Simulation summary

C40H26Br2 (space group C2) | r2SCAN+rVV10 | E above hull: 168 meV atom⁻¹ | atomization energy per atom: 5.43 eV/atom | mass density: 1.55 g/cm³
SbF3 (space group C2/m) | r2SCAN+rVV10 | m_h* (∥ c): 1.9 mₑ | b-axis hole effective mass: 3.8 mₑ | effective mass of holes in the a direction: 28 mₑ
Sr3In2Ge (space group Cmcm) | r2SCAN meta-GGA | electron occupation of the 5s subshell per indium atom: 1.5 | centre of gravity of the occupied In 5s states with respect to the Fermi energy: -5.07 eV | electron occupation of the 5p subshell per indium atom: 2.8 | centre of gravity of the occupied In 5p states with respect to the Fermi energy: -1.35 eV | electron occupation of the 4s subshell per germanium atom: 1.6 | centre of gravity of the occupied Ge 4s states with respect to the Fermi energy: -7.82 eV
MgCd7Te8 (space group F-43m), vacancy on the Cd sublattice (V_{Cd}), Wyckoff site 4b, x = 0.5, y = 0.5, z = 0.5 | HSE06 hybrid DFT (remark: further charges may be stable) | transition level (+2/0) above E_v: 0.40 eV | transition level (+2/0) below E_c: 1.35 eV | transition level (0/-2) above E_v: 0.59 eV | transition level (0/-2) below E_c: 1.17 eV
La3Ni4Zn2 (space group C2/m) | r2SCAN meta-GGA | calculated band-gap energy: 0.00 eV
Ir2InGe (space group P4/mmm) | MACE-MPA-0 (machine-learned potential) | lowest q = 0 optical phonon frequency ν_opt (minus sign if imaginary): 38.58 cm-1
La5ON4 (space group Immm) | r2SCAN meta-GGA (remark: metallic, and in good metals electrons carry most of the heat) | B/G ratio: 1.89 | longitudinal acoustic velocity: 5.67 km/s | S-wave velocity V_S: 3.16 km/s | average sound velocity: 3.52 km/s | Debye temperature θ_D: 397 K | minimum phonon thermal conductivity: 0.96 W/(m·K)
B2PSb (space group R3m) | PET-OMAD-S (machine-learned potential) (remark: without LO-TO splitting) | highest optical phonon frequency at Γ: 761 cm-1
CaSc5 (space group Cm) | r2SCAN meta-GGA | V_zz at the Ca nucleus: 1.83 ×10²¹ V/m² | EFG asymmetry parameter η at the Ca site: 0.45 | absolute value of the nuclear quadrupole coupling constant of calcium: 1.80 MHz | highest Ca NQR frequency: 0.378 MHz
NiNb3(PO4)6 (space group P1) | r2SCAN+U | bulk modulus K: 56 GPa
Na2Sr3O4 (space group R-3m) | HSE06 hybrid DFT | calculated band-gap energy: 4.73 eV
Ca3Ru2Ge7 (space group Cmmm) | r2SCAN meta-GGA | width of the hyperbolic region: 0.00 eV | interband ε_2 averaged over 800–2500 nm: 38
ZrRhPdPt (space group Pmmm) | OFR2 | atomic volume: 15.5 Å³ per atom
glassy Si58C42 (2.380 g/cc) | r2SCAN meta-GGA (remark: a learned potential made the glass) | ε_s: 15.056
CaMg5S6 (space group C2/m) | r2SCAN meta-GGA | elastic constant C46: -1.4 GPa
Cs2MnCl5Br (space group I4mm) | GGA-PBEsol | atomic volume: 29.5 Å³ per atom